* CuCo3(PO4)4 (Pm): r2SCAN+U average partial charge on copper by Bader partitioning 1.40 e, average partial charge on cobalt by Bader partitioning 1.85 e, average partial charge on phosphorus by Bader partitioning 3.87 e, average partial charge on oxygen by Bader partitioning -1.40 e
* Rb3Sb2Br9 (P-3m1): r2SCAN+rVV10 (remark: has imaginary modes; without LO-TO splitting) highest optical phonon frequency at Γ 215 cm^-1